{"compound": "MgIr6Ga6", "space_group": "P6/mmm", "method": "PBEsol", "volume of the conventional unit cell (13 atoms) [Å³]": 202.6}
{"compound": "SnHfO4", "space_group": "Cmmm, No. 65", "method": "AM05", "unit cell volume [Å³]": 148.9, "number of atoms in the cell": 12}
{"compound": "TiLa2CaO6", "space_group": "R3, No. 146", "method": "PBEsol", "cell volume V (hexagonal axes) [Å³]": 403.6, "number of atoms in the cell": 30}
{"compound": "RbNCO", "space_group": "R3m", "method": "PBE0", "unit cell volume (hexagonal axes) [Å³]": 282.1, "number of formula units Z": 3}
{"compound": "Ga3P2Sb", "space_group": "I-4m2, No. 119", "method": "PBE", "volume of the conventional unit cell (Z = 2) [Å³]": 289.1}
{"compound": "GaAgO2", "space_group": "I-42d, No. 122", "method": "PBEsol", "cell volume V (Z = 4) [Å³]": 214.2}
{"compound": "Hg4BeSe5", "space_group": "I-4, No. 82", "method": "PBEsol", "cell volume [Å³]": 516.1, "number of formula units Z": 2, "volume per atom [Å³]": 25.81}
{"compound": "Zr2Si2TeSe", "space_group": "P4mm, No. 99", "method": "PBEsol", "conventional cell volume [Å³]": 117.5, "number of formula units Z": 1, "volume per atom [Å³]": 19.58}